DFT results

[r²SCAN+U] Na3Cr3MoO8 [C2/m]: energy offset ΔE to the next same-spin valence band = 0.00 eV
[r²SCAN+rVV10] Li2AgReCl8 [P2/m]: energy offset ΔE to the next same-spin valence band = 0.17 eV
[r²SCAN+U] Ba2MnMoO6 [R-3m]: energy offset ΔE to the next same-spin valence band = 0.01 eV
[r²SCAN+U] K3La2CeO6 [C2/m]: energy offset ΔE to the next same-spin valence band = 2.92 eV, absolute energy difference between the majority- and minority-spin VBMs = 2.95 eV
[DFT-r2SCAN] Gd2IrO6 [P212121]: energy offset ΔE to the next same-spin valence band = 0.00 eV
[DFT-r2SCAN] K3Cu2Cl9 [P-3m1]: energy offset ΔE to the next same-spin valence band = 0.00 eV
[DFT-r2SCAN] Ca2Y3NpN6 [C2/m]: energy offset ΔE to the next same-spin valence band = 0.36 eV
[r²SCAN+U] CrNb3(PO4)6 [R3]: energy offset ΔE to the next same-spin valence band = 0.00 eV, absolute energy difference between the majority- and minority-spin VBMs = 0.80 eV
[r²SCAN+U] Na2MnFeO4 [P2/m]: energy offset ΔE to the next same-spin valence band = 1.48 eV
[r²SCAN+U] h-YFeO3 [P63cm]: energy offset ΔE to the next same-spin valence band = 0.00 eV
[r²SCAN+rVV10] Rb2USnS4 [P2/m]: energy offset ΔE to the next same-spin valence band = 0.32 eV
[DFT-r2SCAN] Ba2Ca2Cu3HgO8 [P4/mmm]: energy offset ΔE to the next same-spin valence band = 0.09 eV
[DFT-r2SCAN] In3CrS6 [R3]: energy offset ΔE to the next same-spin valence band = 0.01 eV
[r²SCAN+U] RbVF4·2H2O [C2/c]: energy offset ΔE to the next same-spin valence band = 0.00 eV
[r²SCAN+U] NiPdTeO6 [P42nm]: energy offset ΔE to the next same-spin valence band = 0.00 eV
[DFT-r2SCAN] NaAg2GaF8 [C2/m]: energy offset ΔE to the next same-spin valence band = 0.05 eV